DFT results

RuAl(110)–rock salt-structured LiF(110) interface by r²SCAN+rVV10 with HSE06 band edges -> n-type SBH 5.57 eV